Calculated properties

Crystal, Space group, System, Theory, Remark, Result
Ni2Pd6Zn, Fmmm, -, r²SCAN, -, plasma frequency 5.50 eV; rms Fermi velocity 4.48 ×10⁵ m/s; resistivity times mean free path 9.34 ×10⁻¹⁶ Ω m²; lowest plasma frequency 5.14 eV; highest plasma frequency 5.78 eV; resistivity times mean free path along best axis 8.13 ×10⁻¹⁶ Ω m²
AgPO3, P2_1/c, "interstitial Cu, in the growth that favours it most", r²SCAN with HSE06 band edges, further charges may be stable, formation energy with Fermi level at valence band top (charge +1) -0.28 eV; formation energy with Fermi level at valence band top (charge -1) 6.50 eV
Zr5Co2Pt, I4/mcm, -, r²SCAN, -, plasma frequency 2.49 eV; rms Fermi velocity 2.03 ×10⁵ m/s; resistivity times mean free path 17.8 ×10⁻¹⁶ Ω m²; lowest plasma frequency 1.91 eV; highest plasma frequency 2.74 eV; resistivity times mean free path along best axis 15.2 ×10⁻¹⁶ Ω m²
MgH2(110) with a KLaO2(0001) overlayer, -, -, r²SCAN+rVV10 with HSE06 band edges, -, valence offset (film less substrate) 4.10 eV; conduction offset (film less substrate) 4.35 eV
CoRhF6, R-3, -, r²SCAN, -, magnetic moment 0.50 μB per atom
wurtzite AlN, P63mc, -, r²SCAN, -, Frohlich mass (hole) 1.5 m_e; Frohlich mass (electron) 0.31 m_e
AsRhF6, R-3, -, GGA-PBEsol, -, density 4.590 g/cm³; mean distance to the nearest neighbour 1.988 Å; lattice constant a 5.121 Å; lattice constant c 13.94 Å; mean distance from the As site to its 6 nearest neighbours 2.035 Å
C4H5N, Pnma, -, HSE06, -, theoretical band gap 5.19 eV
Pb3SnSeTe2S, Fmm2, -, PET-OMat-S (machine-learned potential), -, highest zone-centre vibration of the computed cell 178.0 cm⁻¹
Ta5RuRh4, P4/mmm, 99Ru Mössbauer spectroscopy, r²SCAN, -, isomer shift against Ru metal (Ru) 0.10 mm/s; quadrupole coupling (Ru) 0.52 mm/s; field gradient Vzz (Ru) 6.72 ×10²¹ V/m²; field gradient's asymmetry (Ru) 0.00
La3SnTe2, P-3m1, -, the RPA on formation and cohesion (on r²SCAN's orbitals), from white Sn, formation energy by the RPA -1.45 eV per atom
Na3AmI6, C2, -, r²SCAN+rVV10 shifted to the HSE06 gap, -, refractive index at long wavelengths 1.93; electronic permittivity 3.74; refractive index at 589 nm 1.90; birefringence at long wavelengths 0.022; birefringence at 589 nm 0.423; onset of direct absorption at 1 per μm 1.87 eV
TaSiAs, P3_112, -, HSE06, -, formation energy -0.30 eV per atom
2H-WSe2, P63/mmc, N on Se's site next to a vacancy of W, HSE06, shallow levels aren't counted, lowest stable charge -3 e
CaPtGa2Al, Imm2, -, r²SCAN, -, permittivity at 633 nm (ε1) -12; permittivity at 633 nm (ε2) 22
AgHfVO5, C2/c, free holes, r²SCAN with spin–orbit coupling, "The holes are so heavy that they may hop rather than move in bands, which the calculation assumes", highest power factor over relaxation time (300 K) 9.7 ×10¹⁰ W/(m K² s); highest power factor over relaxation time (600 K) 9.8 ×10¹⁰ W/(m K² s); highest power factor over relaxation time (900 K) 8.4 ×10¹⁰ W/(m K² s)
RuCo2GeSi2, Amm2, +2% uniaxial strain along [001], HSE06, -, theoretical band gap 0.00 eV
ZrTi2O6, Cm, -, r²SCAN, signs depend on the cell's orientation, Pockels coefficient (r13) 1.76 pm/V; Pockels coefficient (r51) 1.49 pm/V; Pockels coefficient (r53) 0.60 pm/V; Pockels coefficient (r21) 0.20 pm/V
ScAu3, Pmmn, -, r²SCAN, -, states at the Fermi level 0.38 per eV per atom
CuAlBr4, P-42c, n-type carriers, r²SCAN with spin–orbit coupling, -, highest power factor over relaxation time (300 K) 2.3 ×10¹⁰ W/(m K² s); highest power factor over relaxation time (600 K) 6.4 ×10¹⁰ W/(m K² s); highest power factor over relaxation time (900 K) 11 ×10¹⁰ W/(m K² s)
Mg3HgO4, Pmm2, -, HSE06, doubtful: it includes the strain energy of another functional's geometry, formation energy -2.01 eV per atom
BaNi2Si, Pmmn, -, r²SCAN, -, superconducting temperature at other mu star (0.10) 0.00 K; superconducting temperature at other mu star (0.16) 0.00 K
LaCu2Ag3, P6/mmm, -, GGA-PBEsol, without LO-TO splitting, highest zone-center phonon 240 cm⁻¹
La2S2HF, P-6m2, -, r²SCAN, -, formation energy -2.65 eV per atom